Compound & Symmetry & Theory & Fermi-level density of states g(EF) in the presence of SOC [per eV per atom] \\
\hline
Zn11PtSr & C2/m & r²SCAN & 0.33 \\